According to r2SCAN+U+rVV10, BiCl6CuRb (space group C2) has a magnetization of 0.042 T. At the r²SCAN level, a neutral Sn vacancy in γ-Cu3Sn (space group Fm-3m) (Sn-rich) (remark: Another defect let the crystal relax to a form that is 14 meV per atom lower, so the crystal is unstable at 0 K, and these numbers are for the undistorted form) shows a defect formation energy (no ionic relaxation) of 1.60 eV and a ΔM_tot of 0.0 μ_B. At the r²SCAN level, LaRhAl2 (space group Cmcm) shows an average volume of lanthanum atoms by Bader partitioning of 23.1 Å³, an average volume of rhodium atoms by Bader partitioning of 31.9 Å³ and an average volume of aluminum atoms by Bader partitioning of 13.8 Å³. According to r²SCAN, BS4Se3Y8 (space group R-3m) has a L* (CIELAB colour) of 64, an a* coordinate in CIELAB color space of 5, a CIELAB yellow-blue coordinate b* of 26 and a CIE 1976 a,b chroma of 27. At the r2SCAN+rVV10 with HSE06 band edges level, cubic ScAl3(111) on cubic CaF2(111) (remark: this method failed a lab check: a barrier's change between two metals on one substrate) shows an n-type Schottky barrier of 2.84 eV and a p-type Schottky barrier of 6.65 eV. At the r2SCAN+rVV10 level, C4H8Cl2CuN2O4 (space group C2/c) shows an electron occupation of the 2p subshell per carbon atom of 2.5, a band center ε_2p − E_VBM of occupied C states of -5.72 eV, an electron occupation of the 2p subshell per oxygen atom of 4.8, a band center ε_2p − E_VBM of occupied O states of -4.42 eV, an electron occupation of the 3p subshell per chlorine atom of 5.6 and a band center ε_3p − E_VBM of occupied Cl states of -1.55 eV. At the r²SCAN level, HfTiZn (space group I4mm) shows an avg. Im ε_inter for λ from 800 to 2500 nm of 23. According to r2SCAN+U+rVV10, Br6Fe2Rb (space group C2) has a hull distance of 92 meV per atom and a density ρ of 3.47 g/cm³. According to r²SCAN, F5Fr4K (space group I4/m) has an atomic volume of 27 Å³/atom. According to r²SCAN, Al2BiS4 (space group P4/nnc) has a single-crystal elastic constant C11 of 55.5 GPa, a single-crystal elastic constant C12 of -2.5 GPa, a single-crystal elastic constant C13 of 8.4 GPa, a single-crystal elastic constant C33 of 103 GPa, a single-crystal elastic constant C44 of 18.2 GPa and a single-crystal elastic constant C66 of 11.9 GPa. According to r²SCAN, GaHf4Ni (space group P4/mcc) has a theoretical E_g of 0.0 eV. According to PBE0, N on O's site next to Sc on Hf's site in monoclinic HfO2 (space group P21/c) (remark: the host may rearrange around N_O(+3)) has a binding energy (N_O^{+3} + Sc_Hf^{-1} -> (N_O-Sc_Hf)^{+2}, > 0 is attractive) of 1.29 eV. According to HSE, GaInLa2Te5 (space group Cmc21) has a theoretical electronic band gap E_g with SOC included of 0.00 eV. According to r²SCAN, Mn2W (space group P63/mmc) has a compression modulus of 158 GPa. According to r²SCAN, Cu12ZnAl3 (space group P4/mmm) has a ρλ along the worst axis of 8.58 ×10⁻¹⁶ Ω m². According to r²SCAN, AgAu4 (space group Immm) has an Ag 4d PDOS at E_F (states/eV/Ag atom) of 0.046 and an Au 5d PDOS at E_F (states/eV/Au atom) of 0.075. At the r2SCAN+rVV10 level, KLaSe4Si (space group P21) shows an electron effective mass along b of 0.77 m0, an electron mass 2° off the a-axis of 1.2 m0 and an electron effective mass at 2° from the normal to the ab plane of 7.8 m0. At the r²SCAN level, CaGa3Mg9 (space group C2/m) shows an average volume of calcium atoms by Bader partitioning of 17.0 Å³, an average volume of magnesium atoms by Bader partitioning of 12.4 Å³ and an average volume of gallium atoms by Bader partitioning of 48.7 Å³. According to r2SCAN+U, MoO6WZn2 (space group P21/c) has a hull distance of 83 meV per atom and a density ρ of 7.77 g/cm³. According to r2SCAN+rVV10, K2P (space group R-3m) has a hull distance of 30 meV per atom, an atomization energy per atom of 2.21 eV/atom and a density ρ of 1.99 g/cm³. At the r²SCAN level, BaPr2PdO5 (space group P4/mbm) shows a square root of the c-axis mean-square displacement (MSD) of Ba at 298 K of 0.101 angstrom, an rms displacement of Ba perpendicular to c at 298 K of 0.097 angstrom, a square root of the c-axis mean-square displacement (MSD) of Pr at 298 K of 0.072 angstrom, an rms displacement of Pr perpendicular to c at 298 K of 0.063 angstrom, a square root of the c-axis mean-square displacement (MSD) of Pd at 298 K of 0.054 angstrom and an rms displacement of Pd perpendicular to c at 298 K of 0.066 angstrom. According to r2SCAN+rVV10, C7H4FeN3O2S2 (space group P-1) has a pressure coefficient of the band gap dE_g/dP of -75.6 meV/GPa, a theoretical change in band gap per unit volumetric strain of 0.90 eV, a theoretical change in the smallest direct energy gap per unit volumetric strain of 0.62 eV, a normalized volume derivative of the magnetic moment, (V/M)(dM/dV) of 0.23 and a modulus of hydrostatic compression of 11.9 GPa. At the r²SCAN level, ZrTe3 (space group P4/mmm) shows a compression modulus of 65 GPa. According to r2SCAN with HSE06 band edges, a Ca-on-Ge antisite defect (CaGe) in CaGe4O9 (space group C2) (Wyckoff position 4c at (0.22, 0.29, 0.32)) (remark: further charges may be stable) has an E(+1/+2) - E_VBM of 1.13 eV, an E_CBM - E(+1/+2) of 4.04 eV, an E(-1/+1) - E_VBM of 1.74 eV, an E_CBM - E(-1/+1) of 3.43 eV, an E(-2/-1) - E_VBM of 2.08 eV and an E_CBM - E(-2/-1) of 3.08 eV. According to r²SCAN, ordered Ge0.5Si0.5O2 (space group P3121) has an average volume of germanium atoms by Bader partitioning of 7.5 Å³, an average volume of silicon atoms by Bader partitioning of 2.8 Å³ and an average volume of oxygen atoms by Bader partitioning of 17.0 Å³. At the r²SCAN level, P2RaTc2 (space group I4/mmm) shows an unscreened Drude plasma energy of 4.01 eV, a minimum unscreened plasma energy over polarizations of 2.03 eV, a lowest-energy plasmon of 16.90 eV, a −ε_1/ε_2 at 633 nm of 0.06, an absorptance averaged over the solar spectrum in the opaque limit of 52 % and a daylight transmission at 10 nm thickness of 44 %. According to r2SCAN+rVV10, Sr2ThHfP4 (space group P2/m) has an electron occupation of the 6d subshell per thorium atom of 2.5, an electron occupation of the 5f subshell per thorium atom of 0.6, an occupied Th 5f band center relative to the Fermi level of -1.38 eV, an electron occupation of the 5d subshell per hafnium atom of 2.6, an electron occupation of the 3p subshell per phosphorus atom of 4.2 and an occupied P 3p band center relative to the Fermi level of -2.02 eV. At the r2SCAN+U ΔSCF, scaled to measurement level, BaCa3Li6N8P2 (space group P21/c) shows an estimated position of the lowest-energy 4f–5d absorption of trivalent cerium of 1.48 eV. According to r2SCAN with HSE06 band edges, a Ca vacancy defect (VCa) in calcium cyanamide (space group R-3m) has an E(-2/-1) - E_VBM of 1.46 eV and an E_CBM - E(-2/-1) of 3.36 eV. According to r²SCAN, Co3MoN4(001) (space group Pmn21) has an E_surf of 1.3 J m-2. At the r²SCAN level, MgPdSi(010) (space group P21/c) (MgPdSi-terminated, with MgPdSi beneath) shows a vertical relaxation of surface palladium (negative towards the centre of the slab) of -0.31 angstrom, a vertical relaxation of surface magnesium (negative towards the centre of the slab) of -0.14 angstrom and a vertical relaxation of surface silicon (negative towards the centre of the slab) of 0.00 angstrom. At the r2SCAN with HSE06 band edges level, Ce at the Ga position (CeGa) in zinc-blende gallium arsenide shows an E_ZPL (electron capture, initial charge +1) of 1.09 eV, a relaxation energy for electron capture in charge state +1 of 0.25 eV, an average phonon energy for electron capture in charge state +1 of 15 meV, a lower limit on the Huang–Rhys factor for electron capture by a center of charge +1 of 16.7, a classical electron capture barrier ΔE_b (initial charge +1) of 0.73 eV and a luminescence band maximum for radiative capture of an electron by the defect with charge +1 of 0.84 eV.